Simulation summary

| compound | symmetry | system | functional | remark | result | measured |
|---|---|---|---|---|---|---|
| a-Sb56Te44 | - | - | r²SCAN+rVV10 | a learned potential made the glass; this method failed its lab check; its conductivities tend to be low | Allen-Feldman thermal conductivity (600 K) 0.162 W/(m K) | - |
| magnesium manganese oxide (MgMn2O8) | - | rhenium on the manganese site in a sheet, substitution level 1/6 | DFT-PBEsol | doubtful | ionization energy 8.5 eV | - |
| monoclinic lithium manganese chloride (LiMn5Cl12) | C2/m, No. 12 | - | DFT-HSE06 | - | sizes of the largest moments within atomic spheres (Mn) 4.49 μB | - |
| Sc4GeTe3 | I4/mmm | (100) surface, ending in Sc4GeTe3 over Sc4GeTe3 | DFT-r2SCAN | - | surface energy 0.5 J/m2 | - |
| orthorhombic magnesium cadmium telluride (MgCdTe2) | Pmn21, No. 31 | electrons | HSE06 + spin-orbit coupling | - | Seebeck coefficient at 300 K (doping 1e+18 per cm³) -258 μV/K; Seebeck coefficient at 300 K (doping 1e+19 per cm³) -97 μV/K; Seebeck coefficient at 300 K (doping 1e+20 per cm³) -25 μV/K | - |
| orthorhombic scandium zirconium fluoride (Sc2ZrF11) | Ibam, No. 72 | - | DFT-r2SCAN | - | field gradient Vzz (Sc) -2.97 ×10²¹ V/m²; field gradient's asymmetry (Sc) 0.77; quadrupole coupling size (Sc) 15.8 MHz; highest NQR line (Sc) 3.18 MHz; field gradient Vzz (Zr) 6.73 ×10²¹ V/m²; field gradient's asymmetry (Zr) 0.46 | - |
| trigonal potassium silver manganese bromide (K3AgMn2Br8) | P-3m1, No. 164 | - | r²SCAN+U+rVV10 | - | net moment 0.0 μB/atom | - |
| tetragonal VNi5In intermetallic | P4/mmm, No. 123 | - | DFT-r2SCAN | - | volume 13 Å³/atom | - |
| tetragonal lanthanum rhodium platinum phosphide (LaRhPtP2) | P4/nmm, No. 129 | - | DFT-r2SCAN | - | electrons per atom (filled shells, La 5d) 2.2; band centre from the Fermi level (filled shells, La 5d) -3.22 eV; electrons per atom (filled shells, La 4f) 0.2; band centre from the Fermi level (filled shells, La 4f) -2.21 eV; electrons per atom (filled shells, Rh 4d) 8.3; band centre from the Fermi level (filled shells, Rh 4d) -3.01 eV | - |
| hexagonal WSeS | P-6m2, No. 187 | - | r²SCAN+rVV10 | - | electron density of states mass 1.5 m_e; effective density of conduction states at 300 K 4.7e+19 per cm³; distance to the next conduction band 0.98 eV; hole mass 0.74 m_e; hole density of states mass 0.75 m_e; effective density of valence states at 300 K 1.6e+19 per cm³ | - |
| rhombohedral zinc manganese titanium oxide (ZnMnTi2O6) | R3, No. 146 | - | r²SCAN+U | - | computed least direct gap 2.30 eV | - |
| tetragonal PbCd4Se2Te3 | I-4m2, No. 119 | - | MS0 | - | mean electron mass 0.19 m_e | - |
| tetragonal Fe2Rh intermetallic | P4/mmm, No. 123 | - | DFT-r2SCAN | - | colour CIELAB (L*) 80; colour CIELAB (a*) -2; colour CIELAB (b*) -2; colour CIELAB (C*) 3 | - |
| orthorhombic calcium indium sulfide (CaIn2S4) | Cccm, No. 66 | fluorine on the sulfur site, 8l Wyckoff site, x = 0.21, y = 0.93, z = 0, chemical potential limit most favouring the defect | r²SCAN with HSE06 band edges | further charges may be stable | formation energy with Fermi level in mid gap 1.17 eV | - |
| cubic mercury telluride (HgTe) | F-43m, No. 216 | - | DFT-r2SCAN | - | shear modulus 14 GPa; Young's modulus 37 GPa | shear modulus = 14.6 GPa (290 K, Hill average from single-crystal stiffnesses), Young's modulus = 39.4 GPa (290 K, Hill average from single-crystal stiffnesses) |
| SrPdSb | P-6m2 | +3% uniaxial strain along [1-100] | DFT-PBEsol | - | volume 26 Å³/atom | - |